When orthorhombic AuCl2Fr3 (Immm) is calculated with HSE, the calculated Eg^dir is 3.58 eV, the calculated Eg^SOC is 3.31 eV and the calculated direct band gap with SOC is 3.45 eV.

When protoenstatite (MgO3Si) is calculated with GW (G₀W₀@r2SCAN), the calculated Eg^dir is 8.31 eV, the quasiparticle residue at the top of the valence band is 0.81 and the quasiparticle weight at the conduction band minimum is 0.87. Experimentally, MgO3Si (enstatite, Pbca) has a band gap of 8.8 eV (300 K, normal-incidence specular reflectance).

When cubic BiIrTe (P2_13) is calculated with r²SCAN, the calculated Eg^dir is 1.00 eV and the calculated Eg^SOC is 0.55 eV.

We ran HSE on orthorhombic AuC4N4Ni (Cmcm) and found that its calculated Eg^dir is 2.71 eV and its calculated Eg^SOC is 2.55 eV.

When tetragonal As2SiSr (I-42d) is calculated with HSE06+D3, the calculated Eg^dir is 1.33 eV and the energy relative to competing phases is 19 meV atom⁻¹.

We ran HSE on triclinic C3H7N5O6 (P-1) and found that its calculated Eg^dir is 4.46 eV and its calculated Eg^SOC is 4.42 eV.

When orthorhombic B17Ga3N18 (Amm2) is calculated with HSE, the calculated Eg^dir is 3.42 eV, the calculated Eg^SOC is 3.36 eV, the density is 1.59 g cm⁻³ and the energy relative to competing phases is 154 meV atom⁻¹.

When monoclinic C13H19NO4 (P2_1) is calculated with r2SCAN+rVV10, the calculated Eg^dir is 3.79 eV.